First-principles data

When PdAgZnTl (F-43m, cubic) is calculated with optB88-vdW, the unit cell volume (Z = 4) is 298.1 Å³ and the volume per atom is 18.63 Å³.